First-principles data

Task: estimate the DFT (LDA) result for LiCu2Sn (P63/mmc, #194).
Answer: unit cell volume (8 atoms) 114.0 Å³

Q: What does PET-OMAD-S+D3(BJ) (machine-learned potential) give for strontium diiodide (SrI2) (R-3m, #166)?
A: The volume of the unit cell (hexagonal axes) is 367.2 Å³ and the number of atoms in the cell is 9.

Task: estimate the MACE-MPA-0 (machine-learned potential) result for HfTiSe4 (R-3m, #166).
Answer: cell volume V (hexagonal axes) 375.1 Å³ and number of formula units Z 3

Q: What does DFT-r2SCAN give for Pd4SnAs (Pnma)?
A: The conventional cell volume (24 atoms) is 390.0 Å³ and the volume per atom is 16.25 Å³.

Task: estimate the DFT-PBEsol result for TiCoNiZn (I-4m2, #119).
Answer: unit-cell volume (Z = 2) 95.18 Å³

Q: What does DFT-r2SCAN give for Mg3IrBi (Pmma, #51)?
A: The cell volume V is 216.9 Å³, the number of formula units Z is 2 and the volume per atom is 21.69 Å³.

Task: estimate the DFT-PBEsol result for KPtS6I (P312, #149).
Answer: unit cell volume (9 atoms) 241.8 Å³ and volume per atom 26.86 Å³

Task: estimate the DFT-r2SCAN result for RhPt2Si6 (Immm, #71).
Answer: unit cell volume 280.6 Å³ and number of formula units Z 2

Q: What does DFT-r2SCAN give for MgCd3S2Te2 (Amm2, #38)?
A: The unit cell volume is 471.2 Å³, the number of atoms in the cell is 16 and the volume per atom is 29.45 Å³.

Q: What does DFT-r2SCAN give for SrAuCdGe2 (I-4m2)?
A: The cell volume V is 223.2 Å³, the number of atoms in the cell is 10 and the volume per atom is 22.32 Å³.

Task: estimate the DFT-PBEsol result for 4H-elemental silver.
Answer: volume of the conventional unit cell (4 atoms) 66.64 Å³

Q: What does DFT-PBE give for NaMnFeH7 (Imm2, #44)?
A: The unit cell volume (20 atoms) is 157.6 Å³.

Q: What does DFT-PBEsol give for ZrRhNiCu (Pmmm, #47)?
A: The unit-cell volume is 55.06 Å³ and the number of formula units Z is 1.

Task: estimate the SevenNet-l3i5 (machine-learned potential) result for Na2ZnTaO4 (P-6m2, #187).
Answer: volume of the conventional unit cell 115.5 Å³ and number of atoms in the cell 8

Q: What does r²SCAN+U give for Zn2InMoO5 (R3m)?
A: The unit cell volume (hexagonal axes) is 341.8 Å³, the number of formula units Z is 3 and the volume per atom is 12.66 Å³.

Q: What does r²SCAN+D4 give for Sc6TaTe7I7 (P-3, #147)?
A: The cell volume (42 atoms) is 1404 Å³ and the volume per atom is 33.42 Å³.

Q: What does r²SCAN+U give for Ga7VMo8O32 (Fmm2, #42)?
A: The conventional cell volume (Z = 4) is 2041 Å³ and the volume per atom is 10.63 Å³.

Task: estimate the HSE12 result for Nb2Ni (I4/mcm, #140).
Answer: volume of the unit cell 184.5 Å³ and number of formula units Z 4

Q: What does DFT-r2SCAN give for In4GeO8 (C2/m, #12)?
A: The volume of the unit cell (26 atoms) is 344.9 Å³.

Q: What does DFT-r2SCAN give for VNi (Pm-3m)?
A: The cell volume (2 atoms) is 24.76 Å³ and the volume per atom is 12.38 Å³.

Q: What does r²SCAN+SOC give for Ta3AsP2 (P-6m2, #187)?
A: The unit cell volume is 97.65 Å³, the number of atoms in the cell is 6 and the volume per atom is 16.28 Å³.

Task: estimate the DFT-PBEsol result for CaAlGaPo4 (I222, #23).
Answer: unit cell volume 454.8 Å³, number of atoms in the cell 14 and volume per atom 32.49 Å³

Task: estimate the DFT-PBE result for Ge2STe (Pm).
Answer: unit-cell volume 103.9 Å³ and number of atoms in the cell 4

Q: What does rev-vdW-DF2 give for GeSnS2 (P4mm)?
A: The unit cell volume (4 atoms) is 93.04 Å³ and the volume per atom is 23.26 Å³.